First-principles data

Within r2SCAN, Cr2Rh5Ir [Pbam, #55] is found to have a unit cell volume of 218.1 Å³ and a number of atoms in the cell of 16.